Calculated properties

Compound, Symmetry, Case, Method, Remark, Result
Ca1 F6 Sn1, R3̄, hole carriers, r2SCAN+SOC, "The holes are so heavy that they may hop rather than move in bands, which the calculation assumes", Seebeck coefficient at 600 K (doping 1e+18 per cm³) 933 μV/K; Seebeck coefficient at 600 K (doping 1e+19 per cm³) 735 μV/K; Seebeck coefficient at 600 K (doping 1e+20 per cm³) 536 μV/K; Seebeck coefficient at 600 K (doping 1e+21 per cm³) 338 μV/K
Ce1 Mn1 O6 Pb2, C2/m, -, r2SCAN+U, -, Curie Weiss temperature -56 K
CuNi2O3, C2/m, -, "harmonic phonons (r2SCAN+U+rVV10, with PBEsol+U's Born charges)", -, "lowest optical phonon at Γ (negative if imaginary) by r2SCAN+U 125 cm⁻¹; highest phonon at Γ without the LO shift by r2SCAN+U 571 cm⁻¹; lowest phonon among the waves that double the cell (negative if imaginary) by r2SCAN+U 47 cm⁻¹; most imaginary phonon (negative, or 0 if there is none) by r2SCAN+U 0 cm⁻¹; top of the phonon spectrum by r2SCAN+U 584 cm⁻¹; mean phonon frequency by r2SCAN+U 326 cm⁻¹"
Na1 O3 Pb1 Y1, P2₁/m, -, r2SCAN+rVV10, -, field gradient Vzz (Y) 7.93 ×10²¹ V/m²; field gradient's asymmetry (Y) 0.39
manganomanganic oxide (Mn₃O₄), I4₁/amd, at 600 K, r2SCAN+U, -, median free path (heat carriers) 23 nm; median speed (heat carriers) 3.2 km/s; median lifetime (heat carriers) 6.2 ps
Ba5 Cd2 O2 Sb4, C2/m, -, r2SCAN+SOC, "The undoped crystal's own electrons and holes change the coefficient by 10 μV/K or more up to 10¹⁸ per cm³ at 300 K, up to 10²⁰ at 600 K and up to 10²⁰ at 900 K, and the second set's often at heavier doping and lower temperature too. Those values, of which some even have their sign reversed, hang on the gap, and on giving electrons and holes the same relaxation time. r2SCAN usually makes a gap too narrow. HSE06 gives these bands a gap of 0.37 eV", undoped conductivity over relaxation time (300 K) 0.14 ×10¹⁸ per Ω m s; undoped conductivity over relaxation time (600 K) 1.4 ×10¹⁸ per Ω m s; undoped conductivity over relaxation time (900 K) 3.7 ×10¹⁸ per Ω m s
WMoS4, P-6m2, +3% biaxial strain in the (0001) plane, vdW-DF-cx, -, "energy relative to the unstrained cell 26.66 meV/atom; mean in-plane stress, positive in tension 7.874 GPa"
Au2 Cu1 Mg2 Sc2 Zn1, P4̄m2, -, r²SCAN, -, interband ε2 (0.5 eV) 77; interband ε2 (0.75 eV) 50; interband ε2 (1 eV) 33; interband ε2 (1.25 eV) 19; interband ε2 (1.5 eV) 10; interband ε2 (2 eV) 6.8
MgTi2O2(PO4)2, P21/c, Li on Mg's site, DD-RSH-CAM, further charges may be stable, transition level above valence band (0/-1) 2.60 eV; transition level below conduction band (0/-1) 4.55 eV
Zr3BiTe, P21/m, -, r2SCAN+rVV10, -, reflectance (450 nm) 43 %; reflectance (550 nm) 45 %; reflectance (633 nm) 49 %; reflectance (650 nm) 50 %
Cd1 Hg3 S4, I4̄2m, -, r2SCAN+SOC, "The undoped crystal's own electrons and holes change the coefficient by 10 μV/K or more up to 10¹⁸ per cm³ at 300 K, up to 10¹⁹ at 600 K and up to 10²⁰ at 900 K, and the second set's often at heavier doping and lower temperature too. Those values, of which some even have their sign reversed, hang on the gap, and on giving electrons and holes the same relaxation time. r2SCAN usually makes a gap too narrow. HSE06 gives these bands a gap of 0.82 eV", "undoped conductivity over relaxation time (a, 300 K) 0.035 ×10¹⁸ per Ω m s; undoped conductivity over relaxation time (a, 600 K) 0.50 ×10¹⁸ per Ω m s; undoped conductivity over relaxation time (a, 900 K) 1.5 ×10¹⁸ per Ω m s; undoped conductivity over relaxation time (c, 300 K) 0.034 ×10¹⁸ per Ω m s; undoped conductivity over relaxation time (c, 600 K) 0.50 ×10¹⁸ per Ω m s; undoped conductivity over relaxation time (c, 900 K) 1.4 ×10¹⁸ per Ω m s"
Pd2SnO6, C2/m, at 300 K, r2SCAN+rVV10, -, frequency below which heat is carried (50%) 108 cm-1; frequency below which heat is carried (90%) 227 cm-1